Simulation summary

Compound & Symmetry & Theory & Result \\
\hline
YCr$_2$MoO$_6$ & R3 & r2SCAN+U & shear modulus 81.2 GPa; Young's modulus 212 GPa; Poisson ratio 0.31; density 5.72 g/cm³; hydrostatic bulk modulus 179 GPa; universal anisotropy index 0.34 \\
Ni$_2$Pd$_{16}$B$_3$ & C2/m & DFT-r2SCAN & shear modulus 45 GPa; Young's modulus 124 GPa \\
SrBi$_2$O(BO$_3$)$_2$ & P6$_3$/m & r2SCAN+rVV10 & shear modulus 39.9 GPa; Young's modulus 103 GPa; Poisson ratio 0.29; density 6.92 g/cm³; hydrostatic bulk modulus 82.1 GPa; universal anisotropy index 0.06 \\
Y$_3$Pd$_3$InAl$_2$ & Amm2 & DFT-r2SCAN & shear modulus 28.4 GPa; Young's modulus 77.9 GPa; Poisson ratio 0.37; density 6.78 g/cm³; hydrostatic bulk modulus 99.2 GPa; universal anisotropy index 3.1 \\
Pb$_6$S$_5$ & C2/m & r2SCAN+rVV10 & shear modulus 19.3 GPa; Young's modulus 51.1 GPa; Poisson ratio 0.32; density 7.78 g/cm³; hydrostatic bulk modulus 47.9 GPa; universal anisotropy index 6.8 \\
ScIr$_2$O$_6$ & P4$_2$/mnm & DFT-r2SCAN & shear modulus 91 GPa; Young's modulus 243 GPa \\
BaVP & P4/nmm & r2SCAN+rVV10 & shear modulus 13.7 GPa; Young's modulus 36.1 GPa; Poisson ratio 0.32; density 4.55 g/cm³; hydrostatic bulk modulus 32.4 GPa; universal anisotropy index 7.9 \\
MoAs2 & C2/m & DFT-r2SCAN & shear modulus 95.3 GPa; Young's modulus 236 GPa; Poisson ratio 0.24; density 8.02 g/cm³; hydrostatic bulk modulus 148 GPa; universal anisotropy index 0.31 \\
CsMoF$_7$ & Pa$\bar{3}$ & DFT-r2SCAN & shear modulus 6.8 GPa; Young's modulus 17.8 GPa; Poisson ratio 0.31; density 4.03 g/cm³; hydrostatic bulk modulus 15.9 GPa; universal anisotropy index 0.96 \\
LaMg$_2$Pd & Cmcm & DFT-r2SCAN & shear modulus 25 GPa; Young's modulus 65 GPa \\
CsGaH3 & P-1 & DFT-r2SCAN & shear modulus 4 GPa; Young's modulus 12 GPa \\
Ag4CoF7 & P-1 & r2SCAN+U & shear modulus 11.8 GPa; Young's modulus 32.7 GPa; Poisson ratio 0.39; density 6.24 g/cm³; hydrostatic bulk modulus 41.5 GPa; universal anisotropy index 3.8 \\
TaPtAl & F$\bar{4}$3m & DFT-r2SCAN & shear modulus 88.2 GPa; Young's modulus 229 GPa; Poisson ratio 0.30; density 12.2 g/cm³; hydrostatic bulk modulus 190 GPa; universal anisotropy index 0.26 \\
In$_2$Sn$_2$S$_3$ & C2/c & r2SCAN+rVV10 & shear modulus 18.7 GPa; Young's modulus 46.0 GPa; Poisson ratio 0.23; density 5.35 g/cm³; hydrostatic bulk modulus 26.4 GPa; universal anisotropy index 1.4 \\
Y$_5$CuZn$_4$ & P4/mmm & DFT-r2SCAN & shear modulus 36.6 GPa; Young's modulus 92.8 GPa; Poisson ratio 0.27; density 5.74 g/cm³; hydrostatic bulk modulus 67.0 GPa; universal anisotropy index 0.31 \\
MgIr$_2$S$_4$ & Fd$\bar{3}$m & r2SCAN+rVV10 & shear modulus 44 GPa; Young's modulus 117 GPa \\
SrMg$_3$Ni & Pm$\bar{3}$m & DFT-r2SCAN & shear modulus 21.0 GPa; Young's modulus 53.7 GPa; Poisson ratio 0.28; density 2.95 g/cm³; hydrostatic bulk modulus 40.0 GPa; universal anisotropy index 2.2 \\
BiScS2 & R-3m & DFT-r2SCAN & shear modulus 21.8 GPa; Young's modulus 58.9 GPa; Poisson ratio 0.35; density 5.34 g/cm³; hydrostatic bulk modulus 62.7 GPa; universal anisotropy index 5.4 \\
CsTi3O(PO4)(P2O7)2 & Cm & DFT-r2SCAN & shear modulus 42.9 GPa; Young's modulus 112 GPa; Poisson ratio 0.31; density 3.01 g/cm³; hydrostatic bulk modulus 93.1 GPa; universal anisotropy index 0.79 \\
Fe$_2$Rh$_6$Ir & C2/m & DFT-r2SCAN & shear modulus 114 GPa; Young's modulus 297 GPa; Poisson ratio 0.30; density 12.5 g/cm³; hydrostatic bulk modulus 251 GPa; universal anisotropy index 0.20 \\
Sc$_6$IrGa$_5$ & Cmmm & DFT-r2SCAN & shear modulus 41.6 GPa; Young's modulus 109 GPa; Poisson ratio 0.31; density 6.15 g/cm³; hydrostatic bulk modulus 94.7 GPa; universal anisotropy index 2.6 \\
Sr$_3$Ga$_8$ & Immm & DFT-r2SCAN & shear modulus 36.7 GPa; Young's modulus 88.8 GPa; Poisson ratio 0.21; density 5.31 g/cm³; hydrostatic bulk modulus 49.6 GPa; universal anisotropy index 0.36 \\
C$_6$H$_7$O$_2$P & Pna2$_1$ & r2SCAN+rVV10 & shear modulus 5.5 GPa; Young's modulus 14.4 GPa; Poisson ratio 0.30; density 1.55 g/cm³; hydrostatic bulk modulus 11.9 GPa; universal anisotropy index 2.9 \\
Ir3CuZn4 & I4/mmm & DFT-r2SCAN & shear modulus 75.9 GPa; Young's modulus 203 GPa; Poisson ratio 0.33; density 14.1 g/cm³; hydrostatic bulk modulus 203 GPa; universal anisotropy index 1.6 \\
Y3Rh2Sb3 & P21/m & DFT-r2SCAN & shear modulus 43 GPa; Young's modulus 113 GPa \\
In$_5$Ga$_2$Sn & P$\bar{1}$ & DFT-r2SCAN & shear modulus 11.2 GPa; Young's modulus 31.0 GPa; Poisson ratio 0.38; density 6.93 g/cm³; hydrostatic bulk modulus 43.6 GPa; universal anisotropy index 2.4 \\
YCo$_2$GaC & Cmcm & DFT-r2SCAN & shear modulus 72.2 GPa; Young's modulus 185 GPa; Poisson ratio 0.28; density 7.01 g/cm³; hydrostatic bulk modulus 140 GPa; universal anisotropy index 0.32 \\
LaFeIn5 & P4/mmm & DFT-r2SCAN & shear modulus 36.2 GPa; Young's modulus 90.3 GPa; Poisson ratio 0.25; density 7.47 g/cm³; hydrostatic bulk modulus 59.8 GPa; universal anisotropy index 0.05 \\
Y$_4$TeSe$_5$ & C2/m & r2SCAN+rVV10 & shear modulus 24.0 GPa; Young's modulus 60.4 GPa; Poisson ratio 0.26; density 4.88 g/cm³; hydrostatic bulk modulus 37.2 GPa; universal anisotropy index 1.6 \\
Ba$_2$PaBi$_3$ & Fddd & DFT-r2SCAN & shear modulus 21 GPa; Young's modulus 53 GPa \\
Y$_2$VO$_5$ & C2/c & r2SCAN+U & shear modulus 50 GPa; Young's modulus 127 GPa \\
Ga$_4$SnO$_7$ & Pmn2$_1$ & DFT-r2SCAN & shear modulus 25.6 GPa; Young's modulus 64.2 GPa; Poisson ratio 0.25; density 4.84 g/cm³; hydrostatic bulk modulus 41.7 GPa; universal anisotropy index 0.77 \\